DFT results

rhombohedral boron nitride, freestanding sheet, 4-layer-thick film / LDA (remark: doubtful) / surface ionization energy: 6.27 eV
Cr2F3Cl3, sheet / PBEsol (remark: doubtful) / ionization energy: 6.21 eV
SnZnTe₂, freestanding sheet, two monolayers stacked with a 180° twist, tellurium over hollow sites / PBE+D3(BJ) (remark: doubtful) / ionization energy: 5.57 eV
(100)-oriented orthorhombic zinc germanium dinitride surface (#33), slab thickness = 13.6 Å / PBEsol / surface ionization energy: 5.55 eV